Computed values

Calculations on O on As's site in YZnAsO (P4/nmm) (in the growth that favours it most) with r²SCAN with HSE06 band edges yield a formation energy with Fermi level in mid gap of 2.27 eV. With r²SCAN+rVV10 with HSE06 band edges, we obtain for Sn on Bi's site in alpha-Bi2O2(SeO3) (Aem2) (site 4c at 0.38 0.25 0.47, in the growth that favours it most) a formation energy with Fermi level in mid gap of 1.54 eV. Calculations on Zn(As) in SrZn2As2 (No. 164) (growth conditions giving the lowest defect formation energy) with r²SCAN with HSE06 band edges yield a formation energy with Fermi level in mid gap of 2.28 eV. Calculations on V(Cu) in ordered Ba0.5Sr0.5CuSeF (No. 99) (growth conditions giving the lowest defect formation energy) with r²SCAN with HSE06 band edges yield a formation energy with Fermi level in mid gap of -0.59 eV.